InAl3PAs3 (space group Pmm2), -2.4% uniaxial strain along [001] | HSE06 | longest distance from In to its first shell of neighbours 2.593 Å | mean transverse strain 0.815 %